NaCr₂Te₄ [R-3m] | r2SCAN+rVV10 | exfoliation energy: 28.2 meV/Å^2 | non-dispersion part of the exfoliation energy: 11.6 meV/Å^2
C8H24Cu5N34 [P-1] | r2SCAN+rVV10 | exfoliation energy: 15.8 meV/Å^2 | E_exf: 15 meV atom⁻¹ | single-layer ionisation potential: 4.89 eV | monolayer EA: 4.05 eV
Nb₂SiSe₄Cl₃ [R3] | optB86b-vdW | exfoliation energy: 12.1 meV/Å^2
AlSi₁₂C₁₂NH [P-3m1] | r2SCAN+rVV10 | exfoliation energy: 20.5 meV/Å^2 | single-layer E_vac − E_VBM (E_vac − E_F for a metal): 2.45 eV | calculated smallest direct bandgap minus fundamental bandgap of an isolated layer: 0.74 eV | calculated E_g(monolayer) − E_g(bulk): 0.00 eV
TaTe3 [Cmcm] | r2SCAN+rVV10 | exfoliation energy: 28.7 meV/Å^2 | E_exf: 114 meV atom⁻¹ | monolayer density of states at the Fermi level: 0.43 per eV per atom | monolayer work function: 4.93 eV | layer thickness z_max − z_min from atomic coordinates: 4.42 Å
BaFeP [P4/nmm] | r2SCAN+rVV10 | exfoliation energy: 51.8 meV/Å^2 | E_exf: 132 meV atom⁻¹ | monolayer density of states at the Fermi level: 1.19 per eV per atom | monolayer work function: 2.96 eV | layer thickness z_max − z_min from atomic coordinates: 5.70 Å
CrTeSe [P3m1] | r2SCAN+rVV10 | exfoliation energy: 23.3 meV/Å^2
NpHAt₂ [R3m] | r2SCAN+rVV10 | exfoliation energy: 16.8 meV/Å^2 | E_exf: 63 meV atom⁻¹ | vacuum level difference between the two sides of the monolayer: 0.27 eV | layer thickness z_max − z_min from atomic coordinates: 4.52 Å